First-principles data

We ran G0W0+BSE on PdPbF6 [R-3] (+2% biaxial strain in the (0001) plane, other dimensions held) and found that its energy of the lowest bright exciton is 4.553 eV.